Task: estimate the r²SCAN result for Ta3B (R-3c).
Answer: cell volume (hexagonal axes, Z = 6) 380.4 Å³

Q: What does PW91 give for yttrium nickel borocarbide (I4/mmm)?
A: The cell volume (12 atoms) is 130.5 Å³ and the volume per atom is 10.87 Å³.

Task: estimate the r²SCAN result for Cu4Hg2SiGeS4Se4 (P1).
Answer: cell volume 338.6 Å³ and number of formula units Z 1

Task: estimate the GGA-PBEsol result for Cs2PdTeO6 (P-3m1).
Answer: cell volume 189.3 Å³ and number of formula units Z 1

Task: estimate the GGA-PBE result for NiAs-type chromium monotelluride.
Answer: cell volume (Z = 2) 92.66 Å³ and volume per atom 23.17 Å³

Q: What does r2SCAN+rVV10 give for SrPb2I6 (P-31m)?
A: The cell volume is 390.3 Å³ and the number of atoms in the cell is 9.

Task: estimate the r²SCAN result for germanium dioxide (P1).
Answer: cell volume (12 atoms) 235.8 Å³

Task: estimate the LDA result for SbTaC2 (P3m1).
Answer: cell volume (Z = 3) 201.9 Å³

Q: What does r²SCAN give for tin dioxide (Pnma)?
A: The cell volume (Z = 8) is 327.6 Å³.

Task: estimate the r²SCAN result for MgZn2Se3 (P3m1).
Answer: cell volume 143.1 Å³ and number of formula units Z 1

Task: estimate the GGA-PBEsol result for chalcopyrite cadmium germanium arsenide.
Answer: cell volume (16 atoms) 399.5 Å³

Q: What does GGA-PBE give for rock-salt SrTe (Fm-3m)?
A: The cell volume (8 atoms) is 304.2 Å³.

Q: What does r2SCAN+SOC give for Ru4Ir5 (I4/mmm)?
A: The cell volume is 250.2 Å³ and the number of formula units Z is 2.

Task: estimate the r²SCAN result for Hf4MnRu5 (P4/mmm).
Answer: cell volume (Z = 1) 162.9 Å³

Task: estimate the MACE-MPA-0 (machine-learned potential) result for LiNbO3 (C2/m).
Answer: cell volume (20 atoms) 253.3 Å³

Task: estimate the r²SCAN result for full-Heusler YPd2Sn.
Answer: cell volume (Z = 4) 308.3 Å³

Task: estimate the GGA-PBEsol result for ilmenite SnTiO3.
Answer: cell volume (hexagonal axes, Z = 6) 457.7 Å³ and volume per atom 15.26 Å³

Task: estimate the GGA-PBEsol result for ordered CuBS0.5TeSe0.5 (C2).
Answer: cell volume (16 atoms) 286.5 Å³

Q: What does OFR2 give for Ba4Te3O (Pm-3m)?
A: The cell volume is 305.7 Å³, the number of formula units Z is 1 and the volume per atom is 38.21 Å³.

Task: estimate the r²SCAN result for lithium hydride (P63/mmc).
Answer: cell volume 37.32 Å³ and number of atoms in the cell 4

Task: estimate the r²SCAN result for dibarium nitride (P-31m).
Answer: cell volume 274.0 Å³, number of formula units Z 3 and volume per atom 30.44 Å³

Task: estimate the r²SCAN result for rock-salt lithium iodide.
Answer: cell volume (Z = 4) 218.1 Å³

Task: estimate the r²SCAN result for K2NpW3O12 (R-3m).
Answer: cell volume (hexagonal axes, Z = 3) 884.5 Å³

Task: estimate the PET-OMat-S (machine-learned potential) result for AuAgAl2 (P4/mmm).
Answer: cell volume 67.93 Å³ and number of formula units Z 1

Q: What does EAM (force field) give for CuAl3 (P4/mmm)?
A: The cell volume (4 atoms) is 62.19 Å³ and the volume per atom is 15.55 Å³.

Q: What does PET-OMAD-S (machine-learned potential) give for silicon (P-62m) (remark: doubtful: it relaxed to a cell whose proportions differ from the given one's by over 8%)?
A: The cell volume (9 atoms) is 127.4 Å³.

Task: estimate the GGA-PBEsol result for Zn2InGa3Te8 (C2).
Answer: cell volume 849.9 Å³ and number of formula units Z 2

Task: estimate the r2SCAN+D3(BJ) result for SbAs3O4F4 (P1).
Answer: cell volume 199.1 Å³ and number of atoms in the cell 12

Q: What does rSCAN give for TiRu2P2 (I4/mmm)?
A: The cell volume (Z = 2) is 141.2 Å³ and the volume per atom is 14.12 Å³.

Q: What does r2SCAN+D3(BJ) give for K3WO3F3 (R3)?
A: The cell volume (hexagonal axes, Z = 3) is 503.1 Å³ and the volume per atom is 16.77 Å³.

Task: estimate the r²SCAN result for Mg8Os3SnH18 (Pm-3m).
Answer: cell volume (30 atoms) 294.0 Å³ and volume per atom 9.800 Å³

Task: estimate the r²SCAN result for RbSc2B2O2 (P-3m1).
Answer: cell volume 88.83 Å³ and number of atoms in the cell 7